First-principles data

Task: estimate the PBE+D3(BJ) result for W3MoSe4Te3S (Pm, No. 6).
Answer: cell volume V 252.8 Å³ and number of formula units Z 1

Q: What does DFT-r2SCAN give for Ac2Ge2O7 (P-1)?
A: The cell volume V (44 atoms) is 682.0 Å³.

Task: estimate the DFT-r2SCAN result for KPtC6Sb2 (P3m1, No. 156).
Answer: volume of the conventional unit cell 177.0 Å³, number of atoms in the cell 10 and volume per atom 17.70 Å³

Q: What does OFR2 give for ZrRhPdPt (Pmmm, No. 47)?
A: The volume of the conventional unit cell is 62.19 Å³ and the number of formula units Z is 1.

Task: estimate the MACE-MPA-0 (machine-learned potential) result for W2Co (I4/mcm, No. 140).
Answer: conventional cell volume (Z = 4) 167.9 Å³ and volume per atom 14.00 Å³

Q: What does DFT-PBEsol give for Ta4Pt4AlIn3 (P-43m, No. 215)?
A: The cell volume V is 232.2 Å³ and the number of formula units Z is 1.

Task: estimate the DFT-r2SCAN result for ZrFe6Ge6 (P6/mmm).
Answer: volume of the conventional unit cell 181.2 Å³, number of atoms in the cell 13 and volume per atom 13.94 Å³

Q: What does PET-MAD-S 1.6+D3(BJ) (machine-learned potential) give for C7H6N4Te3 (P-1, No. 2)?
A: The unit cell volume (Z = 2) is 594.4 Å³ and the volume per atom is 14.86 Å³.

Q: What does PET-MAD-S 1.6 (machine-learned potential) give for RbSrRhF6 (P312, No. 149)?
A: The unit cell volume (Z = 1) is 155.4 Å³ and the volume per atom is 17.26 Å³.

Task: estimate the r2SCAN+rVV10 result for LiAuSn (P63/mmc, No. 194).
Answer: unit-cell volume 114.0 Å³, number of formula units Z 2 and volume per atom 19.00 Å³

Task: estimate the RPBE result for ThS (Fm-3m).
Answer: volume of the unit cell (Z = 4) 189.8 Å³

Task: estimate the DFT-HSE06 result for Ba3Lu4O9 (R32, No. 155).
Answer: cell volume V (hexagonal axes, Z = 3) 785.1 Å³

Q: What does DFT-PBE give for V2O5 (I4/mmm)?
A: The unit cell volume is 217.9 Å³ and the number of formula units Z is 2.

Q: What does DFT-PBEsol give for Cd2STe (R3m, No. 160)?
A: The cell volume (hexagonal axes) is 351.5 Å³ and the number of atoms in the cell is 12.

Q: What does DFT-PBEsol give for HfVN2 (Imm2, No. 44)?
A: The cell volume is 81.28 Å³ and the number of atoms in the cell is 8.

Task: estimate the PBE+D3 result for NaBi (P4/mmm, No. 123).
Answer: volume of the unit cell 55.36 Å³, number of atoms in the cell 2 and volume per atom 27.68 Å³

Task: estimate the DFT-PBEsol result for K2Mn(SO4)2·2H2O (P-1, No. 2).
Answer: cell volume V (38 atoms) 449.5 Å³

Q: What does r2SCAN+rVV10 give for BP (P63/mmc, No. 194)?
A: The volume of the conventional unit cell (Z = 2) is 70.03 Å³.

Q: What does revTPSS give for MoAl (Cmcm, No. 63)?
A: The unit-cell volume is 120.3 Å³, the number of atoms in the cell is 8 and the volume per atom is 15.03 Å³.

Q: What does vdW-DF3-opt2 give for tetragonal BiOBr?
A: The unit-cell volume is 126.2 Å³ and the number of formula units Z is 2.

Q: What does DFT-HSE06 give for BGe2As (I-42d, No. 122)?
A: The unit-cell volume (Z = 4) is 284.5 Å³ and the volume per atom is 17.78 Å³.

Q: What does SevenNet-l3i5 (machine-learned potential) give for hcp Au (P63/mmc)?
A: The conventional cell volume is 36.36 Å³ and the number of atoms in the cell is 2.

Task: estimate the BEEF-vdW result for KPt2P2 (I4/mmm).
Answer: cell volume V (Z = 2) 226.5 Å³

Task: estimate the DFT-PBE result for Pt2PdNiSi4 (Pm, No. 6).
Answer: unit cell volume (Z = 1) 116.3 Å³ and volume per atom 14.53 Å³